DFT results

formula; symmetry; method; volume of the conventional unit cell [Å³]; number of atoms in the cell
CdBe₃F₈; C2/m; PET-MAD-S 1.6 (machine-learned potential); 217.2; 24